DFT results

| formula | symmetry | method | pressure coefficient of the band gap dE_g/dP [meV/GPa] | computed derivative of the band gap with respect to ln V [eV] | computed a$_V$ (lowest direct gap) [eV] | bulk modulus of elasticity [GPa] |
|---|---|---|---|---|---|---|
| Ba5As4 | Cmce | r2SCAN+rVV10 | -37.9 | 1.38 | 1.08 | 36.5 |
| C$_4$H$_7$N$_5$O | P$\bar{1}$ | r2SCAN+rVV10 | -135 | 2.38 | 0.93 | 17.7 |